{"compound": "Sn3Zr2SSe9", "space_group": "P3m1", "system": "+1.5% uniaxial strain along [11-20]", "method": "HSE06+D3", "calculated energy gap [eV]": 0.94}
{"compound": "fluorite-type PtSn2", "system": "Cr atom occupying a Pt lattice site, 1 out of 8", "method": "PBEsol+DMFT", "largest lasting magnetic moment of any d shell in the paramagnetic regime [μB]": 3.129, "largest instantaneous d-shell magnetic moment [μB]": 3.418}
{"compound": "AgCd2InS4", "space_group": "I-42m", "method": "PET-MAD-S 1.6 (machine-learned potential)", "formation enthalpy [eV atom⁻¹]": -0.71}
{"compound": "CaZr4N6", "space_group": "No. 63", "method": "r2SCAN", "average Bader charge of Ca [e]": 1.50, "average Bader charge of Zr [e]": 2.31, "average Bader charge of N [e]": -1.79}
{"compound": "Y6InSe3S2", "space_group": "No. 12", "method": "r2SCAN", "optical absorption per unit volume of a small spherical particle in water between 400 and 700 nm [μm²/μm³]": 32, "optical absorption per unit volume of a small spherical particle in water between 700 and 1350 nm [μm²/μm³]": 11}
{"compound": "SnSe2/MoSe2 van der Waals heterostructure", "method": "r2SCAN+rVV10", "interlayer binding energy [meV Å⁻²]": 14.9, "van der Waals gap [Å]": 3.52, "dipole-induced potential step at the interface [eV]": 0.0105}
{"compound": "MgZnTe2", "space_group": "R3m", "method": "r2SCAN+rVV10", "band gap pressure coefficient [meV/GPa]": 80.7, "calculated volume deformation potential of the band gap a_V [eV]": -3.56, "calculated volume deformation potential of the minimum direct band gap [eV]": -3.56, "bulk modulus B [GPa]": 44.2}
{"compound": "Sr2BiInTe5", "space_group": "No. 36", "method": "r2SCAN shifted to the HSE06 gap + spin-orbit coupling", "long-wavelength index of refraction": 3.36, "optical permittivity ε_opt": 11.3, "refractive index at 589 nm": 3.76, "long-wavelength birefringence": 0.393, "refractive-index anisotropy at 589 nm": 0.739, "direct optical absorption onset E_onset at 1 μm⁻¹ [eV]": 1.26}
{"compound": "SrAu2SnS4", "space_group": "No. 23", "system": "holes", "method": "HSE06 + spin-orbit coupling", "(PF/τ)_max (300 K) [×10¹⁰ W/(m K² s)]": 3.7, "(PF/τ)_max (600 K) [×10¹⁰ W/(m K² s)]": 9.6, "(PF/τ)_max (900 K) [×10¹⁰ W/(m K² s)]": 16}
{"compound": "CoAsO4", "space_group": "C2/m", "method": "r2SCAN+U and r2SCAN+U+rVV10", "optical permittivity ε_opt": 4.68, "ionic permittivity": 4.62, "index of refraction": 2.16, "linear birefringence": 0.731, "below-gap reflectance": 0.135, "clamped-ion polarisability [Å³ per formula unit]": 8.06}
{"compound": "PuS (plutonium monosulphide)", "space_group": "No. 194", "system": "hexagonal wurtzite as starting point", "method": "r2SCAN", "DOS near E_F (about ±0.2 eV) [states/eV per atom]": 1.933, "⟨v_F⟩ [10⁵ m/s]": 0.791, "spin polarization near the Fermi level [%]": 96.45, "maximum atom-resolved spin moment [μB]": 5.565, "energy difference ΔE with respect to the Pm-3m phase [meV/atom]": 127.3}
{"compound": "MgCdSSe", "space_group": "Pm", "system": "neutral Se vacancy (next to 3 Cd and 1 Mg), 32-atom cell, from the pure elements", "method": "MACE-MPA-0+D3(BJ) (machine-learned potential)", "defect formation enthalpy ΔH_f [eV]": 2.75}
{"compound": "Bi2S6O21", "space_group": "No. 2", "system": "N atom occupying an O lattice site, Wyckoff 2i, x = 0.27, y = 0.72, z = 0.44, growth conditions giving the defect its lowest formation energy", "method": "r2SCAN+rVV10 with HSE06 band edges", "formation energy (E_F = E_g/2) [eV]": 2.07}
{"compound": "Zr5CuBi3", "space_group": "P63/mcm", "method": "r2SCAN+rVV10", "shear modulus μ [GPa]": 66, "elastic modulus [GPa]": 167}
{"compound": "RhPt3Cu", "space_group": "No. 11", "method": "r2SCAN", "intraband plasma frequency [eV]": 3.28, "r.m.s. Fermi speed [×10⁵ m/s]": 2.21, "product of electrical resistivity ρ and carrier mean free path λ [×10⁻¹⁶ Ω m²]": 11.8, "ħω_p,min [eV]": 2.68, "maximum plasma frequency [eV]": 4.02, "ρ × λ (best axis) [×10⁻¹⁶ Ω m²]": 8.28}
{"compound": "BaGaSi", "space_group": "No. 187", "method": "r2SCAN", "CIE L*": 70, "redness (a*)": -5, "b* (CIELAB color)": 6, "chroma (C*_ab)": 8}
{"compound": "RuAsO4", "space_group": "No. 109", "method": "r2SCAN", "antiferromagnetic ordering temperature [K]": 41, "MFA critical temperature T_c [K]": 75, "paramagnetic Curie temperature θ_p [K]": -98, "magnon bandwidth W [meV]": 47, "maximum magnon velocity [km/s]": 16}
{"compound": "Ba2MgAgAl4", "space_group": "No. 12", "method": "PBEsol", "DOS near E_F (about ±0.2 eV) [states/eV per atom]": 0.705}
{"compound": "SrAl2Te2Se2", "space_group": "No. 66", "system": "evaluated at temperature T = 600 K", "method": "r2SCAN+rVV10", "median mean free path of heat-carrying phonons [nm]": 4.4, "median group velocity v_g of the heat carriers [km/s]": 1.8, "median τ_ph (heat carriers) [ps]": 2.5}
{"compound": "CaPt3PdB", "space_group": "No. 191", "system": "neutral B vacancy, pure-element reservoirs, 36-atom supercell", "method": "PBEsol", "defect formation enthalpy ΔH_f [eV]": 1.18}
{"compound": "Cd3Zn2TeSe4", "space_group": "No. 44", "method": "r2SCAN and r2SCAN+rVV10", "highest infrared-active longitudinal optical mode frequency [cm⁻¹]": 230}
{"compound": "Zn3Mn2Si4O14", "space_group": "No. 15", "method": "HSE06", "calculated smallest valence-to-conduction band separation at the same k-point [eV]": 3.53}
{"compound": "ScMoSbO6", "space_group": "No. 2", "method": "r2SCAN+rVV10", "atomic volume [Å3/atom]": 18.6}
{"compound": "Sm3MnGaS7", "space_group": "No. 173", "method": "r2SCAN", "formation enthalpy [eV atom⁻¹]": -1.88}
{"compound": "FeCo3Pt", "space_group": "No. 11", "method": "r2SCAN + spin-orbit coupling", "spin contribution to the magnetization [T]": 1.71}
{"compound": "Y5C", "space_group": "No. 166", "system": "at the lattice parameters of La5C", "method": "rVV10", "calculated energy gap [eV]": 0.00}
{"compound": "HgMnTeO6", "space_group": "No. 149", "method": "HSE06", "max. abs. magnetic moment per Mn atom (within atomic spheres) [μB]": 2.64}
{"compound": "C6H8O4", "space_group": "P1", "system": "+3.6% biaxial strain in the (010) plane, other dimensions held", "method": "HSE06+D3", "calculated smallest direct gap [eV]": 5.181}
{"compound": "LaAlTiO5", "space_group": "No. 15", "system": "at the lattice parameters of LaAlSiO5", "method": "PBEsol", "remark": "doubtful", "effective mass of electrons [m0]": 3.49}
{"compound": "Cd4S3Se", "space_group": "I4/mmm", "system": "+1% uniaxial strain along [100]", "method": "MACE-MPA-0 (machine-learned potential)", "frequency of the lowest Γ-point optical mode (negative values denote imaginary frequencies) [cm⁻¹]": 36.81}
{"compound": "Cu2CdSiSeS3", "space_group": "No. 8", "system": "Mg atom occupying a Cu lattice site, under the most favorable growth conditions for the defect", "method": "r2SCAN with HSE06 band edges", "formation energy (E_F = E_g/2) [eV]": 0.82}
{"compound": "film of tetragonal AlInP2(100) [zincblende (110)] on orthorhombic Sr2Nb2O7(010)", "method": "r2SCAN+rVV10", "interfacial work of separation [J m⁻²]": 1.23, "minimum distance across the interface d_min [Å]": 1.88, "interfacial dipole shift [eV]": 1.97}